DFT results

* Pt2Cu3 (space group R-3m), biaxially strained by +1.2% in the (0001) plane: DFT-r2SCAN strain perpendicular to the (0001) plane -1.084 %
* tin carbide (space group P3m1), biaxially strained by +1.6% in the (0001) plane: DFT-r2SCAN strain perpendicular to the (0001) plane -0.545 %
* Ta2GaC MAX phase, biaxially strained by +2.4% in the (0001) plane: DFT-r2SCAN strain perpendicular to the (0001) plane -2.325 %
* MgZn5S4Se2 (space group P3m1), biaxially strained by +2% in the (0001) plane: DFT-r2SCAN strain perpendicular to the (0001) plane -1.199 %
* MgCd3S2Se2 (space group R3m), biaxially strained by +1% in the (0001) plane: DFT-HSE06 strain perpendicular to the (0001) plane -0.787 %
* PtTe (space group R-3m), biaxially strained by +0.8% in the (0001) plane: r2SCAN+D3(BJ) strain perpendicular to the (0001) plane -1.033 %